Computed values

crystal, symmetry, theory, colour CIELAB (L*), colour CIELAB (a*), colour CIELAB (b*), colour CIELAB (C*)
AlSr, P63/mmc, r2SCAN+rVV10, 77, 5, 8, 9
TiTeSe, P3m1, r2SCAN+rVV10, 66, -2, 3, 4
CoMoVTi, P4mm, r2SCAN, 82, 1, 3, 3
AuCoGe2, R-3m, r2SCAN, 78, -1, -1, 2
RhZr6Sb2, P-62m, r2SCAN, 78, -1, 6, 6
LaSc3, P-6m2, r2SCAN, 83, 1, 1, 1
In3Ba, P63/mmc, r2SCAN, 80, 0.00, 1, 1
Ru2NiSc4, R-3m, r2SCAN, 75, 0.00, 4, 4